Within r2SCAN+rVV10, Rb2NaPuBr6 (P21/c) is found to have a unit cell volume (Z = 2) of 691.2 Å³.

Within r2SCAN+rVV10, the potassium zinc scandium selenide KZnScSe3 (#11) is found to have a cell volume V (Z = 2) of 309.7 Å³.

Fe5Si2Te2 (#84) was studied in r2SCAN meta-GGA, where its volume of the unit cell (18 atoms) equals 301.7 Å³.

Within optB88-vdW, intermetallic Zr3PtPd2Al3 (#189) is found to have a volume of the conventional unit cell of 160.9 Å³ and a number of atoms in the cell of 9.

TiSnPtS4Se2 (Cm) was studied in rev-vdW-DF2, where its cell volume (Z = 2) equals 377.9 Å³ and its volume per atom equals 21.00 Å³.

Within r2SCAN+rVV10, the potassium magnesium aluminum telluride KMg2AlTe4 (#121) is found to have a unit-cell volume of 532.8 Å³ and a number of formula units Z of 2.

Within r2SCAN meta-GGA, LiSiAsSe (#156) is found to have a volume of the unit cell (Z = 1) of 87.56 Å³.

Within HSEsol, the silver iodide AgI (#216) is found to have a volume of the conventional unit cell (8 atoms) of 274.1 Å³ and a volume per atom of 34.26 Å³.

Within rigid-ion Morse (force field), the strontium zirconium titanium oxide Sr2ZrTiO6 (#12) is found to have a volume of the conventional unit cell (20 atoms) of 262.0 Å³.

Within PBE+D3(BJ), BAlAs2 (#31) is found to have a unit cell volume (8 atoms) of 145.2 Å³ and a volume per atom of 18.15 Å³.

Within DFT (PBEsol), the cerium nickel boride CeNi3B2 (#191) is found to have a cell volume V of 66.53 Å³ and a number of atoms in the cell of 6.

Within HISS+SOC, GeSeS (P4/mbm) is found to have a volume of the conventional unit cell (12 atoms) of 248.2 Å³ and a volume per atom of 20.68 Å³.